Calculated properties

monoclinic Bi6ZnO7(PO4)2 (space group C2, #5), antisite Bi on the Zn sublattice, optimal growth conditions for forming the defect | r2SCAN with HSE06 band edges (remark: further charges may be stable) | defect formation energy E^f for a mid-gap Fermi level: 0.08 eV
tetragonal Na5Nd4Si4O16F (space group I-4, #82), P-on-Si substitution, optimal growth conditions for forming the defect | r2SCAN with HSE06 band edges | defect formation energy E^f for a mid-gap Fermi level: -0.58 eV
orthorhombic ordered In0.2Al0.8Sb (space group Imm2, #44), Sb-site vacancy, Wyckoff site 2b, x = 0, y = 0.5, z = 0.22, growth conditions minimizing the defect formation energy | r2SCAN+rVV10 with HSE06 band edges (remark: further charges may be stable) | defect formation energy E^f for a mid-gap Fermi level: 2.21 eV
Mg6CdZnO8 (space group P4/mmm), Mg vacancy, site 1a at 0 0 0, in the growth that favours it most | r2SCAN with HSE06 band edges | defect formation energy E^f for a mid-gap Fermi level: -0.73 eV
2H delafossite AgCoO2, Co interstitial, optimal growth conditions for forming the defect | r2SCAN with HSE06 band edges (remark: further charges may be stable) | defect formation energy E^f for a mid-gap Fermi level: 4.31 eV
tetragonal WOBr4 (space group I4, #79), antisite Br on the O sublattice, in equilibrium with the competing phases the host would decompose into | r2SCAN+rVV10 with HSE06 band edges | defect formation energy E^f for a mid-gap Fermi level: 0.93 eV
L21 Fe2TiSi, H interstitial defect, optimal growth conditions for forming the defect | r2SCAN with HSE06 band edges | defect formation energy E^f for a mid-gap Fermi level: 2.06 eV
3C-SiC (space group F-43m), W on Si's site, in the growth that favours it most | r2SCAN with HSE06 band edges | defect formation energy E^f for a mid-gap Fermi level: 3.49 eV